Calculations on CaIn$_6$Rh$_4$ (space group I-42m) with r2SCAN yield a real dielectric function ε$_1$(633 nm) of -4.7 and an imaginary dielectric function ε$_2$(633 nm) of 16.
With LDA, we obtain for AlBa$_2$O$_6$Ru (space group Fm-3m) (remark: not the ground state) a net magnetization of 0.2 Bohr magnetons per atom.